Calculated properties

Compound & Symmetry & Case & Method & Remark & Result \\
\hline
BaRu4P12 & Im-3 & - & r2SCAN meta-GGA & - & rigidity modulus 104 GPa; Young's modulus 258 GPa; Poisson ratio 0.24; ρ 5.65 g/cc; inverse volume compressibility 164 GPa; elastic anisotropy index Aᵁ 0.03 \\
(0001) Co17Ag20GaGe3 surface & P-3 & - & r2SCAN meta-GGA & - & surface energy γ 0.85 J m⁻² \\
MgInAlF6 & P312 & electrons & r²SCAN with spin–orbit coupling & - & S (600 K, doping 1e+18 cm⁻³) -678 uV/K; S (600 K, doping 1e+19 cm⁻³) -480 uV/K; S (600 K, doping 1e+20 cm⁻³) -285 uV/K; S (600 K, doping 1e+21 cm⁻³) -114 uV/K \\
Y2Ir2Si & C2/c & - & r2SCAN meta-GGA & - & average Bader charge of Y 1.70 e; average Bader charge of Ir -1.86 e; average Bader charge of Si 0.32 e \\
glassy Si0.51La0.34B0.15O1.755 & - & - & r²SCAN+rVV10 & a learned potential made the glass & dielectric constant (electronic part) 2.99; ε_static 10.9 \\
(150) Li4Ag3Se surface & Cmcm & - & r2SCAN meta-GGA & - & surface energy γ 0.62 J m⁻² \\
P4/nmm Bi2OS2(001)/Fd-3m silicon(100) interface & - & - & r²SCAN+rVV10 & - & shortest interfacial contact distance 2.12 angstrom; interface dipole -0.869 eV \\
AuSn & Cmcm & - & r2SCAN meta-GGA & - & ρλ along the worst axis 9.78 ×10⁻¹⁶ Ω m² \\
MgCoMnO4 & P2/m & - & r²SCAN+U and HSE06 & - & highest LO frequency of the IR-active modes 704 1/cm \\
BiSb3S6 & P21/m & - & r²SCAN+rVV10 & without LO-TO splitting & highest-frequency Γ mode without LO–TO splitting 348 1/cm \\
FrUSbO6 & Imma & - & r2SCAN meta-GGA & - & hull distance 0.0 meV per atom; ρ 7.18 g/cc; formation energy E_f calculated with spin–orbit coupling (SOC) -2.501 eV/atom \\
La4Ga2N & C2/m & - & r2SCAN meta-GGA & - & ρλ along the worst axis 52.2 ×10⁻¹⁶ Ω m² \\
amorphous Ti0.7Mg0.3O1.7/germanium & - & - & dielectric-dependent PBE0 & a learned potential made the glass; this method failed its lab check & calculated dielectric film band gap (E_g) 4.987 eV \\
β-HgB4O7 & - & - & r2SCAN meta-GGA & - & largest linear electro-optic coefficient 4.92 pm/V; maximum n³r 39.5 pm/V; maximum electro-optic figure of merit n³r/ε (ε along the field) 2.97 pm/V \\
Y5Zr3N8 & R-3m & - & r2SCAN meta-GGA & - & mean atomic volume 13.5 Å³/atom \\
glassy B5Fe57P18Si20 & - & - & r2SCAN meta-GGA & a learned potential made the glass & harmonic heat capacity at 500 K 0.543 J g⁻¹ K⁻¹; harmonic heat capacity at 600 K 0.551 J g⁻¹ K⁻¹ \\